Computed values

When CdTe4Zn3 in No. 115 is calculated with DFT (PBEsol), the unit cell volume is 235.5 Å³, the number of formula units Z is 1 and the volume per atom is 29.43 Å³.